Task: estimate the PBEsol+DMFT result for Co3Pt6Ni2Pd (P-1).
Answer: largest persistent d-electron local moment in the paramagnet 1.731 Bohr magnetons and largest unscreened (instantaneous) d-shell local moment 1.938 Bohr magnetons

Q: What does PBEsol+DMFT give for VTi5 (P-62m, hexagonal)?
A: The largest persistent d-electron local moment in the paramagnet is 0.546 Bohr magnetons, the largest unscreened (instantaneous) d-shell local moment is 2.075 Bohr magnetons and the quasi-particle mass in units of the bare band mass is 1.293.

Task: estimate the PBEsol+DMFT result for a sodium-for-cobalt substitution in dicobalt boride (Co2B) (I4/mcm, tetragonal) (1-in-16 replacement).
Answer: largest persistent d-electron local moment in the paramagnet 0.502 Bohr magnetons and largest unscreened (instantaneous) d-shell local moment 1.512 Bohr magnetons

Task: estimate the PBEsol+DMFT result for the (110) surface of TiMnIrSn (F-43m) (4.4 Å film).
Answer: largest persistent d-electron local moment in the paramagnet 3.360 Bohr magnetons and largest unscreened (instantaneous) d-shell local moment 3.545 Bohr magnetons

Task: estimate the PBEsol+DMFT result for Ir2Pd3PtFe2 (Pmmm, orthorhombic).
Answer: largest persistent d-electron local moment in the paramagnet 2.716 Bohr magnetons and largest unscreened (instantaneous) d-shell local moment 2.908 Bohr magnetons

Q: What does PBEsol+DMFT give for Mn4CaBaAs4 (Pm, monoclinic) (remark: not the ground state)?
A: The largest persistent d-electron local moment in the paramagnet is 3.095 Bohr magnetons and the largest unscreened (instantaneous) d-shell local moment is 3.357 Bohr magnetons.

Task: estimate the PBEsol+DMFT result for HfTi2B6 (P6/mmm).
Answer: largest persistent d-electron local moment in the paramagnet 0.000 Bohr magnetons, largest unscreened (instantaneous) d-shell local moment 1.546 Bohr magnetons and quasi-particle mass in units of the bare band mass 1.070

Q: What does PBEsol+DMFT give for NiSiO3 (R3c)?
A: The largest persistent d-electron local moment in the paramagnet is 1.872 Bohr magnetons and the largest unscreened (instantaneous) d-shell local moment is 1.906 Bohr magnetons.

Q: What does PBEsol+DMFT give for Sb4MnSe8 (R-3m, rhombohedral) (+2.4% biaxial (0001) strain at constant perpendicular cell length)?
A: The largest persistent d-electron local moment in the paramagnet is 4.156 Bohr magnetons and the largest unscreened (instantaneous) d-shell local moment is 4.236 Bohr magnetons.

Q: What does PBEsol+DMFT give for PdTe (Fm-3m)?
A: The largest persistent d-electron local moment in the paramagnet is 0.036 Bohr magnetons, the largest unscreened (instantaneous) d-shell local moment is 0.779 Bohr magnetons and the quasi-particle mass in units of the bare band mass is 1.037.

Q: What does PBEsol+DMFT give for the (100) surface of triclinic CuWO4 (P-1) (13.9 Å film) (remark: not the ground state)?
A: The largest persistent d-electron local moment in the paramagnet is 0.946 Bohr magnetons and the largest unscreened (instantaneous) d-shell local moment is 0.995 Bohr magnetons.

Task: estimate the PBEsol+DMFT result for cobalt metaphosphate (CoP2O6) (P-31m, trigonal) (remark: not the ground state).
Answer: largest persistent d-electron local moment in the paramagnet 2.892 Bohr magnetons and largest unscreened (instantaneous) d-shell local moment 2.911 Bohr magnetons

Task: estimate the PBEsol+DMFT result for 2H-cuprous chromite (+1.5% biaxial (0001) strain at constant perpendicular cell length).
Answer: largest persistent d-electron local moment in the paramagnet 2.931 Bohr magnetons and largest unscreened (instantaneous) d-shell local moment 3.070 Bohr magnetons

Task: estimate the PBEsol+DMFT result for Ni substituting for Ti in Ruddlesden–Popper Sr3Ti2O7 (I4/mmm) (1 in 4).
Answer: largest persistent d-electron local moment in the paramagnet 0.039 Bohr magnetons and largest unscreened (instantaneous) d-shell local moment 1.184 Bohr magnetons

Q: What does PBEsol+DMFT give for TiSiTe (P4/nmm, tetragonal)?
A: The largest persistent d-electron local moment in the paramagnet is 0.048 Bohr magnetons, the largest unscreened (instantaneous) d-shell local moment is 1.622 Bohr magnetons and the quasi-particle mass in units of the bare band mass is 1.100.

Task: estimate the PBEsol+DMFT result for CrBaS2 (P4/nmm, tetragonal).
Answer: largest persistent d-electron local moment in the paramagnet 3.736 Bohr magnetons and largest unscreened (instantaneous) d-shell local moment 3.886 Bohr magnetons